First-principles data

1. UFeAs [C2/m]: r2SCAN energy above the hull (EAH) 201 meV atom⁻¹, cohesive energy of the solid 4.93 eV atom⁻¹, total DOS at the Fermi energy 0.07 per eV per atom, bare electronic specific heat coefficient γ 0.51 mJ/(mol K²), mass per unit volume 11.13 g/cm3, formation energy per atom including spin-orbit coupling -0.585 eV atom⁻¹
2. monoclinic V₃TlS₅ [C2/m, No. 12]: r2SCAN energy above the hull (EAH) 10 meV atom⁻¹, cohesive energy of the solid 4.54 eV atom⁻¹, total DOS at the Fermi energy 0.16 per eV per atom, bare electronic specific heat coefficient γ 3.33 mJ/(mol K²), mass per unit volume 4.98 g/cm3, formation energy per atom including spin-orbit coupling -1.096 eV atom⁻¹
3. orthorhombic In₃MgSc₂ [Cmmm, No. 65]: r2SCAN energy above the hull (EAH) 39 meV atom⁻¹, cohesive energy of the solid 3.27 eV atom⁻¹, total DOS at the Fermi energy 0.61 per eV per atom, bare electronic specific heat coefficient γ 8.70 mJ/(mol K²), mass per unit volume 5.71 g/cm3
4. monoclinic Ga₂Sr₃As₄ [C2/m, No. 12]: r2SCAN+rVV10 energy above the hull (EAH) 61 meV atom⁻¹, cohesive energy of the solid 3.68 eV atom⁻¹, total DOS at the Fermi energy 0.06 per eV per atom, bare electronic specific heat coefficient γ 1.17 mJ/(mol K²), mass per unit volume 4.92 g/cm3 [observed: Ga2Sr3As4 (C2/c): density 4.847 g/cm³ (single crystal, 200 K, calculated from X-ray cell)]
5. rhombohedral RhSr [R3̄m, No. 166]: r2SCAN+rVV10 energy above the hull (EAH) 48 meV atom⁻¹, cohesive energy of the solid 4.06 eV atom⁻¹, total DOS at the Fermi energy 0.86 per eV per atom, bare electronic specific heat coefficient γ 4.06 mJ/(mol K²), mass per unit volume 4.87 g/cm3
6. orthorhombic Ga₂AuCs [Cmcm, No. 63]: r2SCAN energy above the hull (EAH) 35 meV atom⁻¹, cohesive energy of the solid 2.71 eV atom⁻¹, total DOS at the Fermi energy 0.48 per eV per atom, bare electronic specific heat coefficient γ 4.48 mJ/(mol K²), mass per unit volume 6.70 g/cm3, formation energy per atom including spin-orbit coupling -0.278 eV atom⁻¹
7. monoclinic Zr₂MgSc₈ [C2/m, No. 12]: r2SCAN energy above the hull (EAH) 58 meV atom⁻¹, cohesive energy of the solid 4.07 eV atom⁻¹, total DOS at the Fermi energy 1.10 per eV per atom, bare electronic specific heat coefficient γ 28.5 mJ/(mol K²), mass per unit volume 3.49 g/cm3
8. SrCo2As2 [I4/mmm]: r2SCAN energy above the hull (EAH) 0.0 meV atom⁻¹, cohesive energy of the solid 4.01 eV atom⁻¹, total DOS at the Fermi energy 0.51 per eV per atom, bare electronic specific heat coefficient γ 6.05 mJ/(mol K²), mass per unit volume 6.47 g/cm3
9. triclinic Ag₂BaSbCl₈ [P1̄, No. 2]: r2SCAN+rVV10 energy above the hull (EAH) 100 meV atom⁻¹, cohesive energy of the solid 3.12 eV atom⁻¹, total DOS at the Fermi energy 0.28 per eV per atom, bare electronic specific heat coefficient γ 8.0 mJ/(mol K²), mass per unit volume 3.77 g/cm3, formation energy per atom including spin-orbit coupling -1.300 eV atom⁻¹
10. Ni3Cu [I4/mmm]: r2SCAN energy above the hull (EAH) 41 meV atom⁻¹, cohesive energy of the solid 4.42 eV atom⁻¹, total DOS at the Fermi energy 0.84 per eV per atom, bare electronic specific heat coefficient γ 7.88 mJ/(mol K²), mass per unit volume 9.29 g/cm3
11. tetragonal NiNpAsN [P4/nmm, No. 129]: r2SCAN energy above the hull (EAH) 0.0 meV atom⁻¹, cohesive energy of the solid 5.24 eV atom⁻¹, total DOS at the Fermi energy 0.68 per eV per atom, bare electronic specific heat coefficient γ 6.44 mJ/(mol K²), mass per unit volume 10.3 g/cm3, formation energy per atom including spin-orbit coupling -1.082 eV atom⁻¹
12. ScCu8In3 [R3m]: r2SCAN energy above the hull (EAH) 5 meV atom⁻¹, cohesive energy of the solid 3.70 eV atom⁻¹, total DOS at the Fermi energy 0.18 per eV per atom, bare electronic specific heat coefficient γ 5.0 mJ/(mol K²), mass per unit volume 8.55 g/cm3
13. orthorhombic Au₅Mg₆ [Immm, No. 71]: r2SCAN energy above the hull (EAH) 19 meV atom⁻¹, cohesive energy of the solid 3.06 eV atom⁻¹, total DOS at the Fermi energy 0.30 per eV per atom, bare electronic specific heat coefficient γ 7.7 mJ/(mol K²), mass per unit volume 9.16 g/cm3, formation energy per atom including spin-orbit coupling -0.577 eV atom⁻¹
14. orthorhombic Sr₅Ba₆ [Immm, No. 71]: r2SCAN energy above the hull (EAH) 55 meV atom⁻¹, cohesive energy of the solid 1.89 eV atom⁻¹, total DOS at the Fermi energy 1.00 per eV per atom, bare electronic specific heat coefficient γ 25.9 mJ/(mol K²), mass per unit volume 3.01 g/cm3
15. rhombohedral Ba₃SbO₆ [R3̄, No. 148]: r2SCAN energy above the hull (EAH) 78 meV atom⁻¹, cohesive energy of the solid 4.96 eV atom⁻¹, total DOS at the Fermi energy 0.49 per eV per atom, bare electronic specific heat coefficient γ 11.7 mJ/(mol K²), mass per unit volume 5.96 g/cm3, formation energy per atom including spin-orbit coupling -2.390 eV atom⁻¹
16. hexagonal MoHfP [P6̄2m, No. 189]: r2SCAN energy above the hull (EAH) 0.0 meV atom⁻¹, cohesive energy of the solid 6.16 eV atom⁻¹, total DOS at the Fermi energy 0.33 per eV per atom, bare electronic specific heat coefficient γ 2.37 mJ/(mol K²), mass per unit volume 10.83 g/cm3, formation energy per atom including spin-orbit coupling -1.035 eV atom⁻¹
17. monoclinic CrBaRbS₄ [P2₁/m, No. 11]: r2SCAN+rVV10 energy above the hull (EAH) 75 meV atom⁻¹, cohesive energy of the solid 4.11 eV atom⁻¹, total DOS at the Fermi energy 0.35 per eV per atom, bare electronic specific heat coefficient γ 5.81 mJ/(mol K²), mass per unit volume 3.50 g/cm3
18. tetragonal AuPt₃Sc₂Si₄ [P4̄m2, No. 115]: r2SCAN energy above the hull (EAH) 50 meV atom⁻¹, cohesive energy of the solid 5.59 eV atom⁻¹, total DOS at the Fermi energy 0.36 per eV per atom, bare electronic specific heat coefficient γ 8.5 mJ/(mol K²), mass per unit volume 9.83 g/cm3, formation energy per atom including spin-orbit coupling -0.874 eV atom⁻¹
19. monoclinic Bi₂Sn₂Hg [C2/m, No. 12]: r2SCAN+rVV10 energy above the hull (EAH) 85 meV atom⁻¹, cohesive energy of the solid 2.47 eV atom⁻¹, total DOS at the Fermi energy 0.48 per eV per atom, bare electronic specific heat coefficient γ 5.65 mJ/(mol K²), mass per unit volume 9.89 g/cm3, formation energy per atom including spin-orbit coupling 0.073 eV atom⁻¹
20. tetragonal AlRh₄MgSc₂ [P4/mmm, No. 123]: r2SCAN energy above the hull (EAH) 3 meV atom⁻¹, cohesive energy of the solid 5.40 eV atom⁻¹, total DOS at the Fermi energy 0.30 per eV per atom, bare electronic specific heat coefficient γ 5.76 mJ/(mol K²), mass per unit volume 7.55 g/cm3
21. orthorhombic Cu₂Tl₂GeTe₄ [Fmm2, No. 42]: r2SCAN+rVV10 energy above the hull (EAH) 21 meV atom⁻¹, cohesive energy of the solid 3.18 eV atom⁻¹, total DOS at the Fermi energy 0.018 per eV per atom, bare electronic specific heat coefficient γ 0.36 mJ/(mol K²), mass per unit volume 7.58 g/cm3, formation energy per atom including spin-orbit coupling -0.149 eV atom⁻¹
22. tetragonal RuFe₂Si [P4mm, No. 99]: r2SCAN energy above the hull (EAH) 87 meV atom⁻¹, cohesive energy of the solid 5.34 eV atom⁻¹, total DOS at the Fermi energy 0.78 per eV per atom, bare electronic specific heat coefficient γ 7.32 mJ/(mol K²), mass per unit volume 8.37 g/cm3
23. monoclinic Sc₆C₂ON₂ [C2/m, No. 12]: r2SCAN energy above the hull (EAH) 13 meV atom⁻¹, cohesive energy of the solid 6.43 eV atom⁻¹, total DOS at the Fermi energy 0.21 per eV per atom, bare electronic specific heat coefficient γ 5.6 mJ/(mol K²), mass per unit volume 3.89 g/cm3
24. hexagonal SnPdTi [P6₃/mmc, No. 194]: r2SCAN energy above the hull (EAH) 92 meV atom⁻¹, cohesive energy of the solid 4.56 eV atom⁻¹, total DOS at the Fermi energy 0.56 per eV per atom, bare electronic specific heat coefficient γ 3.99 mJ/(mol K²), mass per unit volume 8.53 g/cm3, formation energy per atom including spin-orbit coupling -0.540 eV atom⁻¹